DFT results

DFT-r2SCAN run on Rb2CaCd2O4 (C2/m) finished: √⟨u_a²⟩ of Rb at 298 K = 0.110 angstrom, rms vibrational amplitude of Rb in the b direction at 298 K = 0.118 angstrom, root mean square atomic displacement (Rb, ∥ c, 298 K) = 0.120 angstrom, √⟨u_a²⟩ of Ca at 298 K = 0.098 angstrom, rms vibrational amplitude of Ca in the b direction at 298 K = 0.086 angstrom, root mean square atomic displacement (Ca, ∥ c, 298 K) = 0.093 angstrom